With r2SCAN+rVV10, we obtain for intermetallic ScBi<sub>2</sub> (space group I4/mmm, no. 139) a relaxation strain of the exfoliated layer of 0.4 %, a centre-to-centre layer separation in the crystal of 5.52 angstrom and a closest interlayer contact distance of 3.68 angstrom.
Calculations on electron carriers in Zn<sub>2</sub>SnF<sub>6</sub> (zinc tin fluoride) (space group P-31m, no. 162) with HSE06 + spin-orbit coupling yield an absolute Seebeck coefficient S(T = 600 K) at doping level N = 1e+18 cm⁻³ of -509 uV/K, an absolute Seebeck coefficient S(T = 600 K) at doping level N = 1e+19 cm⁻³ of -313 uV/K, an absolute Seebeck coefficient S(T = 600 K) at doping level N = 1e+20 cm⁻³ of -136 uV/K and an absolute Seebeck coefficient S(T = 600 K) at doping level N = 1e+21 cm⁻³ of -62 uV/K.
Calculations on free holes in Ca<sub>3</sub>Te<sub>2</sub>S (space group P-3m1, no. 164) with HSE06 + spin-orbit coupling yield an absolute Seebeck coefficient S(T = 300 K) at doping level N = 1e+18 cm⁻³ of 382 uV/K, an absolute Seebeck coefficient S(T = 300 K) at doping level N = 1e+19 cm⁻³ of 196 uV/K and an absolute Seebeck coefficient S(T = 300 K) at doping level N = 1e+20 cm⁻³ of 67 uV/K.
With r2SCAN+rVV10, we obtain for the (100) facet of Ti<sub>3</sub>NbO<sub>8</sub> (titanium niobium oxide) (space group P2/m, no. 10) a surface energy γ of 1.12 J m-2.
Calculations on intermetallic MgZn<sub>4</sub>Bi (space group F-43m, no. 216) with DFT-r2SCAN yield a L* of 93, an a* (CIELAB colour) of 0.00, a CIELAB b* (+ yellow, − blue) of -1 and a CIELAB chroma C* of 1.
With LAK, we obtain for Na<sub>2</sub>TiAlTe<sub>4</sub> (sodium titanium aluminum telluride) (space group P-3m1, no. 164) (1 + 1 superlattice) a calculated band-gap energy of 0.00 eV.
Calculations on a (210)-oriented intermetallic ThPd surface (space group Pnma, no. 62) with DFT-r2SCAN (remark: on (210), with the saddle 0.08 eV below the gas) yield an activation barrier E<sub>a</sub> for dissociative adsorption of H<sub>2</sub>(g) calculated with the r2SCAN functional of 0 eV.
With DFT-r2SCAN, we obtain for the (100) surface of TmPdAl (space group Pnma) (ending in Tm over Al) a work function Φ of 2.98 eV.
With r2SCAN+rVV10, we obtain for triclinic C11H8AgN3O3S (space group P-1, #2) an E<sub>hull</sub> of 323 meV/atom, a cohesive energy of 5.02 eV per atom and a D<sub>calc</sub> of 2.18 g/cm^3.
With DFT-r2SCAN, we obtain for intermetallic La<sub>2</sub>Pd<sub>2</sub>Cu (space group Immm, no. 71) a magnitude of C<sub>Q</sub>(Pd) of 251 MHz, a highest Pd NQR frequency of 74.2 MHz, a main component V<sub>zz</sub> of the EFG tensor at Cu of -5.78 ×10²¹ V/m², an EFG asymmetry (Cu) of 0.98, a magnitude of C<sub>Q</sub>(Cu) of 30.7 MHz and a highest Cu NQR frequency of 17.7 MHz.
Calculations on AuGeAs<sub>2</sub> (space group C2/m, no. 12) (at 10 GPa) with r2SCAN-L yield a calculated band-gap energy of 0.00 eV.
Calculations on intermetallic Cd<sub>5</sub>Ir<sub>6</sub>Al (space group Immm, no. 71) with vdW-DF-cx yield a cell volume per atom of 16.0 A^3/atom.
Calculations on Fe<sub>2</sub>P<sub>2</sub>O<sub>7</sub> (iron(II) diphosphate) (space group P2<sub>1</sub>/c, no. 14) (at 300 K) with r2SCAN+U yield an intragrain lattice thermal conductivity along a for a grain size of 100 nm of 1.5 W m-1 K-1 and a lattice thermal conductivity along the b axis within a single 100 nm grain of 1.7 W m-1 K-1.
Calculations on CrAsTe (space group P213) with DFT-r2SCAN yield a shear elastic modulus of 55.1 GPa, an E-modulus of 133 GPa, a Poisson's ratio σ of 0.21, a D<sub>calc</sub> of 6.48 g/cm^3, a bulk modulus of 76.8 GPa and a universal anisotropy index (5G_V/G<sub>R</sub> + K<sub>V</sub>/K<sub>R</sub> − 6) of 0.10.
With DFT-r2SCAN, we obtain for Pt on Si(001) an interfacial energy γ of -4.23 J m-2.
Calculations on Sr<sub>5</sub>Br<sub>8</sub>Cl<sub>2</sub> (space group P4/n, no. 85) with r2SCAN+rVV10 yield a C16 of 1.2 GPa.